When amorphous SiO2/largely crystalline HfO2 with an oxide layer of 50% Ge and 50% V, at 3.6×10¹⁴ cations/cm² is calculated with r²SCAN with HSE06's opening (remark: a learned potential made the glass; this method failed its lab check), the calculated slab bandgap is 3.613 eV.
When amorphous SiO2/largely crystalline HfO2 with an oxide layer of 50% Dy and 50% Ge is calculated with r²SCAN with HSE06's opening (remark: a learned potential made the glass; 4f levels left out), the calculated slab bandgap is 4.908 eV.